Simulation summary

Formula & Space group & Functional & Remark & Result & lab value \\
\hline
amorphous 82.4SiO$_{2}$-17.6K$_{2}$O (mol%) & - & r2SCAN+rVV10 & a learned potential made the glass; the cells have voids & vibrational entropy at room temperature 2.18 k_B per atom; vibrational zero-point energy 91.9 meV per atom & - \\
Ba$_{2}$HfS$_{2}$Se$_{2}$ & I4/mmm, No. 139 & r2SCAN+rVV10 & - & entropy of lattice vibrations at 50 K 46.2 J/(mol K); entropy of lattice vibrations at 100 K 119.0 J/(mol K); entropy of lattice vibrations at 200 K 219.1 J/(mol K); entropy of lattice vibrations at 298 K 284.2 J/(mol K); entropy of lattice vibrations at 600 K 403.2 J/(mol K); entropy of lattice vibrations at 1000 K 491.4 J/(mol K) & - \\
CoPd$_{2}$Sc$_{3}$ & P4/mmm, No. 123 & PBEsol+DMFT & - & coefficient of the T-linear term in the electronic heat capacity 13.050 mJ/(mol K²) & - \\
Zr6IrZn5 & Cmmm & r²SCAN & - & energy above hull (E$_{hull}$) 38 meV per atom; crystal binding energy relative to isolated atoms 4.46 eV/atom; electronic DOS g(E$_{F}$) 0.46 per eV per atom; Sommerfeld constant without mass enhancement 13.0 mJ/(mol K²); volumetric mass density 8.10 g/cc; ΔE$_{f}$ with SOC -0.409 eV/atom & - \\
AgCu$_{9}$ & Pmmm, No. 47 & r²SCAN & - & energy above hull (E$_{hull}$) 42 meV per atom; crystal binding energy relative to isolated atoms 3.75 eV/atom; electronic DOS g(E$_{F}$) 0.28 per eV per atom; Sommerfeld constant without mass enhancement 6.6 mJ/(mol K²); volumetric mass density 9.36 g/cc & - \\
Ca$_{8}$Mg$_{2}$Ni & C2/m, No. 12 & r²SCAN & - & energy above hull (E$_{hull}$) 69 meV per atom; crystal binding energy relative to isolated atoms 2.24 eV/atom; electronic DOS g(E$_{F}$) 0.95 per eV per atom; Sommerfeld constant without mass enhancement 24.6 mJ/(mol K²); volumetric mass density 1.90 g/cc & - \\
RuAlCo & Pmm2 & PBEsol+DMFT & not the ground state & coefficient of the T-linear term in the electronic heat capacity 17.313 mJ/(mol K²) & - \\
CsCl-type CsI & Pm-3m & r²SCAN & - & orientation-averaged linear thermal expansion coefficient α$_{L}$(300 K) 48.41 ppm/°C; Grüneisen coefficient at a temperature of 300 K 2.114; heat capacity at constant pressure (300 K) 54.22 J/(mol K); S_298.15 123.50 J/(mol K) & linear thermal expansion coefficient = 50 10⁻⁶/K (298 to 323 K), Grüneisen parameter = 1.94 (CsCl type, 286 K, from expansion, bulk modulus and heat capacity, ultrasonic pulse), heat capacity = 53 J/(mol K) (298 K), standard entropy = 123.05 J/(mol K) (298.15 K) \\